Calculated properties

At the r2SCAN+U level, Sr<sub>2</sub>GdMoO<sub>6</sub> (P2<sub>1</sub>/c) shows a total spin moment of 0.00 μB/formula unit. According to r2SCAN+rVV10, FeCoPt<sub>6</sub>Cu<sub>8</sub> (P-1) (remark: another spin order may be lower) has a magnetic moment of 5.51 μB per formula unit. At the r2SCAN+D3(BJ) level, VMoS<sub>2</sub>Se<sub>2</sub> (Cm) (remark: another spin order may be lower) shows a magnetic moment per formula unit of 0.92 μB. According to r2SCAN, Sr<sub>2</sub>CuO<sub>2</sub>Se (P4/mmm) has a net magnetic moment of 0.00 μB per formula unit. According to r2SCAN+U, FeGe<sub>3</sub>O<sub>8</sub> (Cmmm) has a magnetic moment of 4.00 μB per formula unit. At the r2SCAN level, Th<sub>2</sub>ReTc<sub>2</sub>Al (Cmcm) shows a magnetic moment per formula unit of 0.00 μB. At the r2SCAN+U level, Mn2HfSnO6 (R3) shows a net magnetic moment of 0.00 μB/formula unit. According to PBE+U, AgMnF3 (R-3) has a magnetic moment of 0.00 μB per formula unit. At the r2SCAN level, Cd<sub>2</sub>SnGeN<sub>4</sub> (I-4) shows a net moment of 0.00 μB/formula unit. At the r2SCAN+rVV10 level, Cs<sub>2</sub>KBi<sub>2</sub>Br<sub>9</sub> (P-3m1) shows a magnetic moment per formula unit of 0.00 μB. At the r2SCAN level, Sc<sub>5</sub>Fe<sub>4</sub>Cu (P4/mmm) (remark: another spin order may be lower) shows a total magnetic moment per formula unit of 2.93 μB. At the PBEsol level, BiOF (Fddd) shows a total spin moment per formula unit of 0.00 μB. According to r2SCAN+rVV10, Fr<sub>2</sub>CuTaS<sub>4</sub> (C2) has a net magnetic moment of 0.00 μB/formula unit. According to HSE06, MgZr(BO<sub>3</sub>)<sub>2</sub> (R-3) has a total spin moment of 0.00 μB/formula unit. At the r2SCAN level, Ag<sub>2</sub>MnFeF<sub>7</sub> (Imma) shows a total spin moment of 0.00 μB per formula unit. At the r2SCAN+rVV10 level, MgPtGa<sub>4</sub> (I4/mcm) shows a total magnetic moment of 0.00 μB/formula unit. According to r2SCAN, Cs<sub>2</sub>NaTlF<sub>6</sub> (R-3m) has a magnetic moment of 0.00 μB/formula unit. According to r2SCAN+U, CoFe2O4 (R3m) has a total spin moment per formula unit of 5.00 μB. According to r2SCAN, AgWO3 (Pm-3m) has a total spin moment per formula unit of 0.00 μB. According to r2SCAN+U, FeScIrO<sub>6</sub> (P-31c) has a magnetic moment of 2.00 μB/formula unit. At the r2SCAN level, Cs2CoSiO4 (Cmc21) shows a magnetic moment of 0.00 μB per formula unit. At the r2SCAN level, Sr<sub>3</sub>Al<sub>2</sub>N<sub>4</sub> (Pnna) shows a total magnetic moment per formula unit of 0.00 Bohr magnetons. According to r2SCAN, Ti<sub>20</sub>SnGeS<sub>36</sub> (P3m1) has a total magnetic moment per formula unit of 0.00 Bohr magnetons. According to r2SCAN, Mg<sub>3</sub>N<sub>2</sub> (R3m) has a magnetic moment per formula unit of 0.00 μB.